Crystal & Space group & Theory & Volume of the conventional unit cell [Å³] & Number of formula units Z \\
\hline
Lu2Ge2O5 & P-3m1 & rVV10 & 130.8 & 1 \\